Simulation summary

- monoclinic ordered Ag3In1.5Al0.5 [P21/m]: DFT-r2SCAN volume of the unit cell 376.2 Å³, number of atoms in the cell 20
- rhombohedral Ba2I6KTl [R3]: PET-MAD-S 1.6 (machine-learned potential) volume of the unit cell (hexagonal axes, 30 atoms) 1570 Å³
- orthorhombic silver antimony sulfide [Pma2]: MACE-MPA-0+D3(BJ) (machine-learned potential) volume of the unit cell (8 atoms) 174.9 Å³
- rhombohedral Ce5N8Th3 [R-3m]: DFT-r2SCAN volume of the unit cell (hexagonal axes) 813.1 Å³, number of atoms in the cell 48
- monoclinic O4SbSc [P21/c]: PET-MAD-S 1.6+D3(BJ) (machine-learned potential) volume of the unit cell (Z = 2) 140.8 Å³, volume per atom 11.73 Å³
- orthorhombic HfSi2Ta3 [Fmm2]: DFT-r2SCAN volume of the unit cell (Z = 4) 396.6 Å³, volume per atom 16.52 Å³
- trigonal AgNi2Ru3 [P3m1]: DFT-PBEsol volume of the unit cell (6 atoms) 78.32 Å³
- CsMnCl4 [R-3]: r2SCAN+U volume of the unit cell (hexagonal axes) 1639 Å³, number of atoms in the cell 54